Crystal; Symmetry; Method; Ratio of the Gutzwiller effective mass to the band mass; Gutzwiller linear specific-heat coefficient γ per f.u. [mJ/(mol K²)]; r.m.s. on-site magnetic moment per Cartesian component at the largest-moment site (Gutzwiller method) [μB]
HfTi4N4; I4/m; r2SCAN+Gutzwiller; 1.06; 10.3; 1.44